Simulation summary

Within GGA-PBEsol, K2Li2SeTe (P4mm) is found to have a cell volume V of 157.6 Å³ and a number of formula units Z of 1.

RbKCdO2 (I4mm) was studied in MACE-MPA-0 (machine-learned potential), where its volume of the conventional unit cell equals 245.5 Å³ and its number of atoms in the cell equals 10.

Na (Im-3m) was studied in r²SCAN, where its unit cell volume (2 atoms) equals 74.55 Å³.

Be2STe (I-42d) was studied in MACE-MPA-0 (machine-learned potential), where its volume of the unit cell equals 301.3 Å³ and its number of formula units Z equals 4.

Within r2SCAN+D4, AgBiCuSbS4 (Pmn21) is found to have a conventional cell volume (Z = 2) of 362.1 Å³.

Within PET-OMat-S (machine-learned potential), VTiTaC3 (C2) is found to have a cell volume of 122.4 Å³ and a number of formula units Z of 2.

Within SG4, PdNi3Au3In5 (P3m1) is found to have a volume of the conventional unit cell (12 atoms) of 223.8 Å³ and a volume per atom of 18.65 Å³.

Within r2SCAN+rVV10, AgIn6Bi2 (P2_1/c) is found to have a volume of the unit cell of 476.3 Å³ and a number of formula units Z of 2.

Within r²SCAN, VSi2 (vanadium disilicide) (Fddd) is found to have a volume of the conventional unit cell (Z = 8) of 300.2 Å³ and a volume per atom of 12.51 Å³.

Ti2O3 (Pca21) was studied in r2SCAN+U, where its unit cell volume equals 425.6 Å³ and its number of atoms in the cell equals 40.

Within r²SCAN, In4GaP5 (R3m) is found to have a volume of the unit cell (hexagonal axes) of 739.8 Å³ and a number of atoms in the cell of 30.

LuSiO (R-3m) was studied in r²SCAN, where its cell volume V (hexagonal axes, Z = 6) equals 291.9 Å³.

Within r²SCAN, Ba4Hf3SnO12 (P4/mmm) is found to have a unit-cell volume (Z = 1) of 287.2 Å³.

Within PET-OMat-S (machine-learned potential), Y2Ni2Au (Cmmm) is found to have a cell volume (10 atoms) of 193.2 Å³.

AlScIn2N4 (I-4m2) was studied in MACE-MPA-0 (machine-learned potential), where its unit cell volume equals 185.5 Å³, its number of atoms in the cell equals 16 and its volume per atom equals 11.59 Å³.

MgInN (R-3m) was studied in r²SCAN, where its unit cell volume (hexagonal axes, 18 atoms) equals 324.7 Å³.

Ti2InGa (P4/mmm) was studied in r2SCAN-L, where its conventional cell volume equals 69.09 Å³ and its number of formula units Z equals 1.

Within SevenNet-l3i5 (machine-learned potential), V2FeC2 (Cmc2_1) is found to have a conventional cell volume of 186.5 Å³ and a number of atoms in the cell of 20.

Within r²SCAN, Rb2Ba22Si8O39 (P4/m) is found to have a conventional cell volume (Z = 1) of 1208 Å³.

Cu2Ru2O5 (C2/m) was studied in r²SCAN, where its cell volume (Z = 2) equals 220.7 Å³ and its volume per atom equals 12.26 Å³.

Within r2SCAN+rVV10, NiAg2In (I4/mmm) is found to have a unit cell volume of 128.5 Å³ and a number of atoms in the cell of 8.

Within MACE-MPA-0 (machine-learned potential), Mg2CdHgS3Se (Pm) is found to have a conventional cell volume of 206.8 Å³ and a number of atoms in the cell of 8.

La3CTe (P21/m) was studied in r2SCAN+rVV10, where its unit cell volume (10 atoms) equals 298.8 Å³.

Within MACE-MPA-0 (machine-learned potential), ZnTi4In5 (P4/mmm) is found to have a unit cell volume of 191.8 Å³, a number of formula units Z of 1 and a volume per atom of 19.18 Å³.